DFT results

Task: estimate the r2SCAN result for a dilute Sb solute in orthorhombic NiGe [Pnma] (remark: it replaces Ge; with a chemical potential of -0.23 eV for the replaced atom).
Answer: heat of solution ΔH_sol from the pure element 0.40 eV

Task: estimate the r2SCAN result for a dilute Nb dopant in CaRu₂Ge₂ [I4/mmm, tetragonal] (remark: it replaces Ge; with a chemical potential of -1.0 eV for the replaced atom).
Answer: heat of solution ΔH_sol from the pure element 0.40 eV

Q: What does r2SCAN give for a dilute Si dopant in Cr23C6-type Co₂₃B₆ (remark: it replaces Co; with a chemical potential of 0.0 eV for the replaced atom)?
A: The heat of solution ΔH_sol from the pure element is -1.00 eV.

Q: What does r2SCAN give for a dilute Hf dopant in orthorhombic MnCoGe (remark: it replaces Mn; with a chemical potential of -0.31 eV for the replaced atom)?
A: The heat of solution ΔH_sol from the pure element is -1.09 eV.